Computed values

| Compound | Space group | Functional | Result |
|---|---|---|---|
| Zr2CrFe3 | #194 | r2SCAN meta-GGA | E_hull 91 meV per atom; atomisation energy per atom 4.87 eV per atom; total density of states (TDOS) at EF 0.81 per eV per atom; unrenormalized Sommerfeld coefficient γ0 11.52 mJ/(mol K²); D_calc 7.41 g/cm^3 |
| Zn3P6N12Cl | #160 | r2SCAN meta-GGA | E_hull 40 meV per atom; atomisation energy per atom 4.35 eV per atom; total density of states (TDOS) at EF 0.31 per eV per atom; unrenormalized Sommerfeld coefficient γ0 15.8 mJ/(mol K²); D_calc 3.48 g/cm^3 |
| MgHf2Pd9 | P4/mmm | r2SCAN meta-GGA | E_hull 0.0 meV per atom; atomisation energy per atom 5.05 eV per atom; total density of states (TDOS) at EF 0.41 per eV per atom; unrenormalized Sommerfeld coefficient γ0 11.6 mJ/(mol K²); D_calc 11.86 g/cm^3; formation enthalpy with spin-orbit coupling -0.766 eV per atom |
| Sr6Pd3Zn | #11 | r2SCAN meta-GGA | E_hull 68 meV per atom; atomisation energy per atom 2.85 eV per atom; total density of states (TDOS) at EF 0.51 per eV per atom; unrenormalized Sommerfeld coefficient γ0 12.0 mJ/(mol K²); D_calc 4.35 g/cm^3 |